With DFT (r2SCAN), we obtain for Zn8Pt4Y (I4/mmm) an yttrium 4d occupation number per atom of 2.5, a DOS-weighted average of E − EF over occupied Y 4d states of -2.72 eV, a platinum 5d occupation number per atom of 9.3, a DOS-weighted average of E − EF over occupied Pt 5d states of -3.73 eV, a zinc 3d occupation number per atom of 10 and a DOS-weighted average of E − EF over occupied Zn 3d states of -7.54 eV.
With DFT (r2SCAN), we obtain for Rb2BrClF8 (Immm) a fluorine 2p occupation number per atom of 5.5 and a centroid of the occupied F 2p PDOS (E_VBM = 0) of -3.00 eV.